DFT results

Q: What does PBE give for MgZnSSe (P3m1, #156)?
A: The conventional cell volume is 93.56 Å³ and the number of atoms in the cell is 4.